Simulation summary

compound & space group & method & unit-cell volume (8 atoms) [Å³] \\
\hline
Ag$_{3}$Al$_{5}$ & No. 123 & PET-OMAD-S (machine-learned potential) & 130.0 \\